tetragonal Sn4AuIr (space group P4/mmm) | LDA | V/N 23 Å^3/atom
Mg(NO3)2·6H2O (space group P21/c) | r2SCAN+rVV10 | convex hull distance ΔE_hull 0.0 meV per atom | atomization energy per atom 3.79 eV/atom | mass density 1.77 g/cm^3; vs experiment: density = 1636 kg/m³ (298 K)